When o-O5P2 is calculated with r2SCAN, the cell volume (56 atoms) is 708.4 Å³.

When trigonal Cd2STe in P3m1, no. 156 is calculated with PBEsol, the unit-cell volume is 116.1 Å³ and the number of formula units Z is 1.

When monoclinic Na6OS8Si3 in P21/c, no. 14 is calculated with rev-vdW-DF2, the unit cell volume is 1567 Å³ and the number of atoms in the cell is 72.

We ran PET-OMat-S (machine-learned potential) on tetragonal HgTe2Zn in P-4m2, no. 115 and found that its volume of the unit cell is 132.2 Å³, its number of formula units Z is 1 and its volume per atom is 33.06 Å³.